Within PBEsol, RbBrF (I4/mmm) is found to have a unit cell volume of 314.6 Å³ and a number of formula units Z of 4. Ti3RuCN3 (Pmm2) was studied in GFN1-xTB (tight binding), where its unit cell volume equals 73.87 Å³, its number of atoms in the cell equals 8 and its volume per atom equals 9.234 Å³. Within r2SCAN, Zn2Sc2O5 (R3m) is found to have a unit cell volume (hexagonal axes) of 329.4 Å³, a number of atoms in the cell of 27 and a volume per atom of 12.20 Å³. Within r²SCAN+D3(BJ)-ATM, Cd3In (Pm-3m) is found to have a unit cell volume of 89.24 Å³ and a number of atoms in the cell of 4. Within r2SCAN, Ti3Mn5B2 (P4/mbm) is found to have a unit cell volume of 237.6 Å³, a number of atoms in the cell of 20 and a volume per atom of 11.88 Å³. Within PET-OMat-S (machine-learned potential), In4P3Sb (Cm) is found to have a unit cell volume of 460.1 Å³ and a number of formula units Z of 2. Within SCAN, B2 ZrIr is found to have a unit cell volume (Z = 1) of 35.28 Å³. Within SevenNet-l3i5 (machine-learned potential), ZrSiC2 (Cm) is found to have a unit cell volume of 211.6 Å³ and a number of atoms in the cell of 16. Within r²SCAN+U, AlUO3 (Pm-3m) is found to have a unit cell volume (Z = 1) of 53.65 Å³ and a volume per atom of 10.73 Å³. Within r²SCAN+U, Ni3ZrO5 (P-1) is found to have a unit cell volume (72 atoms) of 726.5 Å³. WMoS2Se2 (Cm) was studied in PET-OMAD-S+D3(BJ) (machine-learned potential), where its unit cell volume (24 atoms) equals 421.2 Å³ and its volume per atom equals 17.55 Å³. Within PBEsol, LaYSb (P4/nmm) is found to have a unit cell volume of 180.3 Å³ and a number of atoms in the cell of 6. SnGe2SiO8 (Cmmm) was studied in rigid-ion Morse (force field), where its unit cell volume equals 233.9 Å³ and its number of formula units Z equals 2. rock-salt SrO (Fm-3m) was studied in LDA, where its unit cell volume (8 atoms) equals 130.8 Å³ and its volume per atom equals 16.34 Å³. inverse perovskite Sc3InC was studied in MACE-MPA-0 (machine-learned potential), where its unit cell volume equals 93.62 Å³ and its number of formula units Z equals 1. Ag2BiPuSe4 (P2/m) was studied in r2SCAN, where its unit cell volume equals 199.4 Å³, its number of formula units Z equals 1 and its volume per atom equals 24.93 Å³. Within r2SCAN, Hf3CoRu2 (P4/mmm) is found to have a unit cell volume of 99.48 Å³ and a number of atoms in the cell of 6. Li3GeAs3Te7 (R3) was studied in r2SCAN, where its unit cell volume (hexagonal axes) equals 1128 Å³ and its number of atoms in the cell equals 42. rock-salt calcium monosulfide (Fm-3m) was studied in PBE, where its unit cell volume equals 187.4 Å³ and its number of formula units Z equals 4. titanium trisulphide (TiS3) (P21/m) was studied in HSE06, where its unit cell volume equals 159.4 Å³, its number of formula units Z equals 2 and its volume per atom equals 19.92 Å³. IrPt4 (I4/m) was studied in r2SCAN, where its unit cell volume equals 150.6 Å³, its number of atoms in the cell equals 10 and its volume per atom equals 15.06 Å³. Within MACE-MPA-0 (machine-learned potential), Y2GaSn2As (Amm2) is found to have a unit cell volume of 287.1 Å³ and a number of formula units Z of 2. Within r2SCAN, Na15SnGe8P (Cmcm) is found to have a unit cell volume of 2491 Å³ and a number of formula units Z of 4. Within r2SCAN, BaAu5Zn (I-4m2) is found to have a unit cell volume of 288.0 Å³ and a number of formula units Z of 2. Al3BP4 (R3m) was studied in optB88-vdW, where its unit cell volume (hexagonal axes) equals 446.8 Å³ and its number of formula units Z equals 3. Na3BrCl2 (P-3m1) was studied in r2SCAN, where its unit cell volume equals 140.6 Å³ and its number of formula units Z equals 1. Within r2SCAN, Au2CdTe2 (P21/m) is found to have a unit cell volume of 245.6 Å³ and a number of formula units Z of 2. Gd4AsSe3 (R-3m) was studied in r2SCAN, where its unit cell volume (hexagonal axes, 24 atoms) equals 598.8 Å³. PtB (P63/mmc) was studied in r2SCAN, where its unit cell volume equals 96.80 Å³ and its number of formula units Z equals 4. Within LDA, Ga2AlP3 (I-4m2) is found to have a unit cell volume of 237.8 Å³, a number of atoms in the cell of 12 and a volume per atom of 19.82 Å³. titanium(IV) telluride (TiTe2) (P42/mnm) was studied in r2SCAN, where its unit cell volume equals 172.0 Å³ and its number of atoms in the cell equals 6. ThCu2As2 (P-3m1) was studied in PBEsol, where its unit cell volume equals 96.28 Å³, its number of formula units Z equals 1 and its volume per atom equals 19.26 Å³.